Computed values

formula; space group; case; method; frequency of the lowest Γ-point optical mode (negative values denote imaginary frequencies) [1/cm]
MoCu2Br6; R-3, No. 148; biaxially strained by -1.2% in the (0001) plane; r2SCAN+D3(BJ); 44.47